Simulation summary

When LaOS (space group Cmce) is calculated with r2SCAN+rVV10, the maximum M2 (longitudinal acoustic mode) is 2.58 10⁻¹⁵ s³/kg, the largest Brillouin scattering figure of merit n⁷p²/ρv is 150.4 10⁻⁹ m² s/kg, the orientation-averaged dn/dp is 6.03 10⁻³ per GPa and the largest stress-optical coefficient is 5.30 per TPa.
When RuTeSe (space group #198) is calculated with r2SCAN+rVV10, the maximum M2 (longitudinal acoustic mode) is 25.10 10⁻¹⁵ s³/kg, the largest Brillouin scattering figure of merit n⁷p²/ρv is 237.9 10⁻⁹ m² s/kg, the orientation-averaged dn/dp is -8.15 10⁻³ per GPa and the largest stress-optical coefficient is 17.02 per TPa.